First-principles data

(210) LaInF6 surface (Fm-3m, no. 225), F termination above F and LaInF2 / r²SCAN / surface energy σ: 0.8 J/m^2
Rb2ThF6 (P-62m, no. 189) / r²SCAN + spin-orbit coupling / valence-band spin splitting Δ_v: 34 meV / magnitude of the conduction-band spin splitting: 0.00 meV
Ca2RuAgN (P4/mmm) / r²SCAN / Fermi-level density of states: 0.39 per eV per atom
Zn5TeSe4 (I-4m2, no. 119), vacancy on the Se sublattice, crystallographic site 4f, (x, y, z) = (0, 0.5, 0.65) / r²SCAN with HSE06 band edges (remark: further charges may be stable) / transition level ε(2+/0) measured from the VBM: 1.06 eV / transition level ε(2+/0) measured down from the CBM: 1.01 eV
Pt4GeS5 (R-3m, no. 166) / PET-OMat-S (machine-learned potential) / K_0: 114 GPa
(110) BaYAg2 surface (P4/mmm, no. 123), 10.6 Å thin film / GGA-PBEsol / surface energy σ: 0.7 J/m^2
Ag2NiO3 (P-3m1, no. 164) / HSE06 / calculated single-spin-channel band gap: 2.63 eV
TlNpWO6 (Cm, no. 8) / r²SCAN+U / first-neighbor distance r(W–O): 1.83 Å / first-neighbor distance r(Np–O): 1.96 Å / first-neighbor distance r(Tl–O): 2.65 Å
Ca3CoRhO6 (P-1) / r²SCAN+U / first-neighbor distance r(Rh–O): 1.97 Å / first-neighbor distance r(Co–O): 2.06 Å / first-neighbor distance r(Ca–O): 2.31 Å
NpNiRu (Imma, no. 74) / r²SCAN / volumetric mass density: 13.68 g/cm³ / E_compound − E_competing phases: -17 meV/atom / atomisation energy per atom: 5.38 eV/atom / density of states at the Fermi energy: 1.09 per eV per atom
Nb2Co4P3 (P-62m, no. 189) / r²SCAN / Fermi-level density of states: 0.34 per eV per atom
LiTaO3 (R3c), N migration by the interstitial mechanism, rhombohedral, charge -3 / r²SCAN / E_mig for 3D diffusion: 1.34 eV
Li4BiScO6 (C2, no. 5) / r²SCAN shifted to the HSE06 gap / threshold energy for direct absorption of 1 per micrometer: 3.84 eV / calculated absorption edge offset above E_g: 0.20 eV / threshold energy for direct absorption of 10 per micrometer: 4.17 eV / linear absorption coefficient (direct transitions, 589 nm): 0.00 per μm / ideal solar cell efficiency for a 0.5 μm thick absorber with direct absorption only: 0.2 %
LiVO2(TeO3) (P212121, no. 19), substitutional F on the O site, 4a position (0.18, 0.68, 0.08), optimal growth conditions for forming this defect / r²SCAN with HSE06 band edges (remark: further charges may be stable) / E_form (E_F at midgap): 0.24 eV
YO2 (P-1, no. 2) / r²SCAN (remark: without LO-TO splitting) / highest phonon wavenumber at q = 0 (without LO–TO splitting): 1161 cm^-1
BaLa7Mg5Nb3O24 (P1, no. 1) / r²SCAN / n(Nb 4d) per atom summed over filled states: 2.5 / barycentre of the filled part of the Nb 4d band referenced to the valence band edge E_v: -3.81 eV / n(O 2p) per atom summed over filled states: 5.0 / barycentre of the filled part of the O 2p band referenced to the valence band edge E_v: -2.02 eV
CuZrTiS4 (Imma, no. 74) / r²SCAN / volumetric mass density: 4.13 g/cm³ / E_compound − E_competing phases: 5 meV/atom / atomisation energy per atom: 5.17 eV/atom / density of states at the Fermi energy: 0.44 per eV per atom
LaPtSn (P31m, no. 157), neutral vacancy on the Sn sublattice, supercell size: 27 atoms, reference: pure elements / HSE06 (remark: doubtful: it includes the strain energy of another functional's geometry) / defect formation enthalpy ΔH_f: 2.3 eV
LaAgOTe (P4/nmm, no. 129), H interstitial defect / r²SCAN with HSE06 band edges (remark: further charges may be stable) / transition level ε(1+/1-) measured from the VBM: 1.04 eV / transition level ε(1+/1-) measured down from the CBM: 1.35 eV
Ba3Pd7B2 (R-3m, no. 166) / PBEsol+DMFT at 600 K with a fixed double counting / spectral weight on magnetic ions normalised to the total at the poorer edge of the DMFT energy gap, assigned 0 if there is no gap or a broad band sets it: 0.00 %
CaCoSn3 (I4mm, no. 107) / r²SCAN / Ca-site V_zz: 0.50 ×10²¹ V/m² / η_Q(Ca): 0.00 / Ca quadrupolar coupling magnitude: 0.492 MHz / highest Ca NQR frequency: 0.105 MHz / Co-site V_zz: -1.09 ×10²¹ V/m² / η_Q(Co): 0.00
TiPdSi (P21/m, no. 11) / r²SCAN / first-neighbor distance r(Pd–Si): 2.38 Å / first-neighbor distance r(Ti–Si): 2.60 Å
Y3NiZn3Ge2 (P-62m, no. 189) / r²SCAN / formation energy from the elements: -0.7 eV/atom
Cu2GaAlSe2S2 (C2, no. 5), vacancy on the Al sublattice, at the allowed chemical potentials that minimize its formation energy / r²SCAN with HSE06 band edges (remark: further charges may be stable) / ΔE_f(q = +1) with the Fermi energy at the VBM: 3.13 eV / ΔE_f(q = 0) with the Fermi energy at the VBM: 2.22 eV / ΔE_f(q = -2) with the Fermi energy at the VBM: 3.72 eV / ΔE_f(q = -3) with the Fermi energy at the VBM: 4.74 eV
Ba2Gd(BO3)2Cl (P21/m, no. 11), temperature: 300 K / r²SCAN / a-axis phonon thermal conductivity κ_ph: 1.3 W/m-K / b-direction phonon thermal conductivity k_ph: 1.3 W/m-K / lattice part of the thermal conductivity along c: 1.0 W/m-K
Ca2RhCu3Ge4 (P-4m2, no. 115) / r²SCAN / K_0: 93 GPa
Zr2Ni3P3 (Pnma, no. 62) / r²SCAN / Zr 4d projected DOS at the Fermi level (states/eV per Zr atom): 0.52 / Ni 3d projected DOS at the Fermi level (states/eV per Ni atom): 0.60 / P 3p projected DOS at the Fermi level (states/eV per P atom): 0.24
La2Cu4AsP3 (P-4m2, no. 115) / r²SCAN / interband imaginary permittivity ε″ at 3 eV: 15 / interband imaginary permittivity ε″ at 5 eV: 8.3
melilite-type Ba2FeGe2O7 / HSE06 / calculated HOMO-LUMO energy gap ΔE_HL: 2.281 eV / maximum local spin moment: 3.494 Bohr magnetons
Li4Ca2MgSi2N6 (C2/m, no. 12), substitutional C on the N site, 4i site at (0.38, 0, 0.69), under the growth conditions most favorable for the defect / r²SCAN with HSE06 band edges / ΔE_f(q = +1) with the Fermi energy at the VBM: 1.06 eV / ΔE_f(q = 0) with the Fermi energy at the VBM: 1.54 eV / ΔE_f(q = -1) with the Fermi energy at the VBM: 3.16 eV
NaAuO2 (Cmcm, no. 63), neutral interstitial O, periodic cell with 48 atoms / optB88-vdW / calculated largest energy gap near the Fermi level: 1.179 eV / calculated HOMO-LUMO energy gap ΔE_HL: 1.179 eV
Fe2(C2O4)(HPO4)2·4H2O (P21/c, no. 14) / r²SCAN+U+rVV10 shifted to the HSE06 gap / long-wavelength limit of the optical refractive index n_∞: 1.67 / optical permittivity ε_opt: 2.79 / index of refraction n for 589 nm light: 1.70 / long-wavelength refractive-index anisotropy: 0.024 / birefringence value (Δn) at λ = 589 nm: 0.024 / reciprocal dispersive power: 28